First-principles data

In3Ni7 (C2/m, no. 12), (010) slab, 3.8 Å thick by DFT-PBEsol (remark: doubtful: the average over energy may be far from the value at the Fermi level itself, and can even change the other way) => DOS near E_F (about ±0.2 eV) 1.323 states/eV per atom
Be2Sn2As3P (C2), O on As's site, site 4c at 0.25 0.74 0.7 by r²SCAN with HSE06 band edges (remark: further charges may be stable) => ZPL (h⁺ capture at q = -2) 1.13 eV, relaxation energy for hole capture in charge state -2 0.15 eV, average vibrational quantum for hole capture by a center of charge -2 33 meV, lower bound on the HR factor for hole capture at charge -2 4.5, classical activation energy for non-radiative capture of a hole by the defect with charge -2 1.62 eV, photoluminescence peak energy for radiative recombination of a valence-band hole with the defect in charge state -2 0.98 eV
AlSiS3 (P-31m), at 300 K by r²SCAN+rVV10 => force from third-order IFCs as % of that from second-order IFCs at classical thermal displacements 14, % of heat-carrying phonon scattering from 4ph processes 4, wave-like tunneling share of κ_L in percent 3
Pd2RhV2 (I4/mmm, no. 139) by r²SCAN + SOC => magnetocrystalline anisotropy constant 0.35 MJ/m³, magnetic anisotropy ΔE 0.077 meV per magnetic atom
Ta2HfC2 (Fddd, no. 70), (013) slab by DFT-r2SCAN => WF 3.64 eV
Ni3Sc2Si (P63/mmc, no. 194) by DFT-r2SCAN => electric field gradient asymmetry η at the silicon nucleus 0.00
AuCa2P (R3m, no. 160) by GW (G0W0@r²SCAN) => calculated minimum vertical band gap 1.272 eV
CuSbTe2 (copper antimony ditelluride) (Pna21, no. 33) by r²SCAN+rVV10 => V_zz at the Cu nucleus 0.94 ×10²¹ V/m², electric field gradient asymmetry η at the copper nucleus 0.75, magnitude of the Cu quadrupole coupling constant 5.00 MHz, highest-frequency Cu NQR line 2.72 MHz, V_zz at the Sb nucleus 11.1 ×10²¹ V/m², electric field gradient asymmetry η at the antimony nucleus 0.75
PrK2Br5 (Pnma, no. 62), T = 300 K by r²SCAN+rVV10 => κ_L along a in a single 100 nm grain 0.42 W/(m·K), intragrain lattice thermal conductivity along b for a grain size of 100 nm 0.66 W/(m·K), single-grain lattice thermal conductivity κ_l (c axis, 100 nm grain) 0.45 W/(m·K)
FeSeS (P21/c, no. 14) by DFT-r2SCAN => E_above_hull 27 meV/atom, E_coh 3.78 eV atom⁻¹, density 6.18 g/cm³
La5ON4 (Immm, no. 71) by DFT-r2SCAN => DOS at E_F 0.18 per eV per atom
Co3Pu (R-3m, no. 166), (0001) biaxial strain, ε_∥ = +1.5%, ε_⊥ = 0 by DFT-r2SCAN => magnetization M 2.01 μ_B/atom
Ag2VF6 (P42/mnm) by DFT-HSE06 => calculated minimum vertical gap between the valence and conduction bands 2.90 eV
Co2Mg7O9 (Fm-3m, no. 225) by DFT-HSE06 (remark: the magnetic order is undecided) => largest atom-resolved magnetic moment 2.62 Bohr magnetons, saturation magnetization 0.00 T, magnetic energy difference ΔE = E_other − E_FM (lowest-energy other order) -9 meV per magnetic atom
Co2MnP2O8 (P21/c, no. 14) by r²SCAN+U => calculated minimum vertical gap between the valence and conduction bands 3.23 eV
MoNb2Sr3O9 (P-3m1, no. 164) by r²SCAN+U => bulk elastic modulus 177 GPa
Pd2NdSi2 (I4/mmm, no. 139) by DFT-r2SCAN => bulk elastic modulus 136 GPa
TiZrF6 (R-3m, no. 166), (01-12) slab, terminated by F over ZrTiF4 by r²SCAN+U => surface energy per unit area 0.40 J/m2
MnYGeO5 (P-1, no. 2) by r²SCAN+U => electron effective mass 3.30 m_0
CrY6Ge2S14 (P1, no. 1) by DFT-r2SCAN => volume per atom 21.1 A^3/atom
Au7PdBa2 (P-4m2, no. 115) by DFT-r2SCAN => unscreened intraband plasma energy 3.21 eV, lowest unscreened intraband plasma energy over electric-field directions 2.90 eV, localized surface plasmon resonance quality factor −ε_1/ε_2 at 633 nm 0.09, solar-weighted absorptance of an optically thick sample 45 %, daylight transmission at 10 nm thickness 39 %, width of the photon-energy range with hyperbolic dispersion 0.00 eV
YAB (YAl3(BO3)4) (R32), N on O's site, site 9e at 0.41 0 0.5 by r²SCAN with HSE06 band edges (remark: further charges may be stable) => ZPL energy for electron capture by the 0 charge state 4.51 eV, reorganisation energy λ for electron capture by a centre of charge 0 1.57 eV, average vibrational quantum for electron capture by a centre of charge 0 95 meV, lower bound on the HR factor for electron capture at charge 0 16.5, peak photon energy emitted if electron capture by the 0 charge state is radiative 2.95 eV
C15 Fe2Yb (Fd-3m, no. 227) by DFT-PBEsol => length of lattice vector a 6.978 Å [expt.: a = 7.244 Å (C15 Laves, X-ray diffraction)]
ZnPdTi (P-3m1, no. 164) by DFT-r2SCAN => real part ε_1 of the complex permittivity for 633 nm light -3.2, absorptive part ε_2 of the complex permittivity for 633 nm light 20